First-principles data

When the CaLaCu4 (0 1 1) surface (#71) is calculated with the study of adsorption in HSE06 (starting from r²SCAN's structures), the DFT-HSE06 adsorption energy of atomic hydrogen is -0.721 eV.

When the (010) surface of Zr2CuGe4 (Cmcm) is calculated with the study of adsorption in HSE06 (starting from r²SCAN's structures), the DFT-HSE06 adsorption energy of atomic hydrogen is 0.10 eV, the HSE06 adsorption energy of OH is -0.048 eV and the HSE06-calculated ΔE_H* − ΔE_OH* is 0.14 eV.

We ran the study of adsorption in HSE06 (starting from r²SCAN's structures) on the Rh2HfGa (1 1 2) surface (#139) and found that its DFT-HSE06 adsorption energy of atomic hydrogen is -0.64 eV, its DFT-HSE06 adsorption energy of atomic sulfur is -1.724 eV and its difference in adsorption energies (H minus S) at the HSE06 level is 1.09 eV.

When the La2YTe4 (1 1 2) surface (#122) is calculated with the study of adsorption in HSE06 (starting from r²SCAN+rVV10's structures), the DFT-HSE06 adsorption energy of atomic hydrogen is -0.77 eV.